Computed values

Compound; Symmetry; Theory; Result
orthorhombic Mo2O3; Pbcn, #60; r²SCAN+U; "unit-cell volume 232.4 Å³; number of formula units Z 4"
monoclinic V47CrGa15BC16; Pm, #6; DFT-r2SCAN; "unit-cell volume (80 atoms) 948.8 Å³; volume per atom 11.86 Å³"
tetragonal Ti2PtNiGe2; P-4m2, #115; PET-OMat-S (machine-learned potential); unit-cell volume (Z = 1) 99.48 Å³
RaBa2Cl6; Immm; r²SCAN0; "unit-cell volume (18 atoms) 605.2 Å³; volume per atom 33.62 Å³"